tetragonal Ba4 Mg5 Y1 [P4/mmm] / r²SCAN / electric field gradient V_zz at Y 6.20 ×10²¹ V/m² / yttrium electric field gradient (EFG) asymmetry parameter 0.00
TlCu2O2 [Imma] / r²SCAN+U / electric field gradient V_zz at Tl 23.8 ×10²¹ V/m² / thallium electric field gradient (EFG) asymmetry parameter 0.71 / electric field gradient V_zz at O 2.52 ×10²¹ V/m² / oxygen electric field gradient (EFG) asymmetry parameter 0.18 / abs(C_Q) for O 1.56 MHz / max. NQR freq. (O) 0.464 MHz
NbCo5Ga4 [P4/mmm] / r²SCAN / electric field gradient V_zz at Nb -3.27 ×10²¹ V/m² / niobium electric field gradient (EFG) asymmetry parameter 0.15 / abs(C_Q) for Nb 25.3 MHz / max. NQR freq. (Nb) 4.21 MHz
rhombohedral Ho3 K3 S8 Zr1 [R-3m] / r²SCAN+rVV10 / electric field gradient V_zz at K -2.08 ×10²¹ V/m² / potassium electric field gradient (EFG) asymmetry parameter 0.29 / abs(C_Q) for K 3.03 MHz / max. NQR freq. (K) 1.54 MHz
La12ZnAl3 [P4/mmm] / r²SCAN / electric field gradient V_zz at Zn 0.64 ×10²¹ V/m² / zinc electric field gradient (EFG) asymmetry parameter 0.00 / abs(C_Q) for Zn 1.89 MHz / max. NQR freq. (Zn) 0.566 MHz
KAgZrTeSe2 [P21/m] / r²SCAN+rVV10 / electric field gradient V_zz at K -0.43 ×10²¹ V/m² / potassium electric field gradient (EFG) asymmetry parameter 0.12 / abs(C_Q) for K 0.622 MHz / max. NQR freq. (K) 0.312 MHz / electric field gradient V_zz at Ag 0.84 ×10²¹ V/m² / silver electric field gradient (EFG) asymmetry parameter 0.12
hexagonal Cr1 P4 Rb6 [P63mc] / r²SCAN+rVV10 / electric field gradient V_zz at Cr 0.28 ×10²¹ V/m² / chromium electric field gradient (EFG) asymmetry parameter 0.00 / abs(C_Q) for Cr 1.03 MHz / max. NQR freq. (Cr) 0.515 MHz
monoclinic Fr2 Hg1 Po1 S1 [P21/m] / r²SCAN+rVV10 / electric field gradient V_zz at Po -75.2 ×10²¹ V/m² / polonium electric field gradient (EFG) asymmetry parameter 0.99 / electric field gradient V_zz at S 14.9 ×10²¹ V/m² / sulfur electric field gradient (EFG) asymmetry parameter 0.24 / abs(C_Q) for S 25.0 MHz / max. NQR freq. (S) 12.6 MHz
monoclinic Au2 Pd1 Sn4 [C2/m] / r²SCAN / electric field gradient V_zz at Pd -3.46 ×10²¹ V/m² / palladium electric field gradient (EFG) asymmetry parameter 0.38 / abs(C_Q) for Pd 55.2 MHz / max. NQR freq. (Pd) 16.1 MHz
hexagonal B1 Nb5 Si3 [P63/mcm] / r²SCAN / electric field gradient V_zz at Si 3.68 ×10²¹ V/m² / silicon electric field gradient (EFG) asymmetry parameter 0.82 / electric field gradient V_zz at B 0.63 ×10²¹ V/m² / boron electric field gradient (EFG) asymmetry parameter 0.00 / abs(C_Q) for B 0.620 MHz / max. NQR freq. (B) 0.310 MHz
orthorhombic Ga1 Sc1 Se5 Sr2 [Cmc21] / r²SCAN+rVV10 / electric field gradient V_zz at Sc 0.82 ×10²¹ V/m² / scandium electric field gradient (EFG) asymmetry parameter 0.51 / abs(C_Q) for Sc 4.34 MHz / max. NQR freq. (Sc) 0.905 MHz / electric field gradient V_zz at Ga -4.52 ×10²¹ V/m² / gallium electric field gradient (EFG) asymmetry parameter 0.74
orthorhombic Cu2 O1 [Imma] / r²SCAN / electric field gradient V_zz at O -7.58 ×10²¹ V/m² / oxygen electric field gradient (EFG) asymmetry parameter 0.32 / abs(C_Q) for O 4.69 MHz / max. NQR freq. (O) 1.38 MHz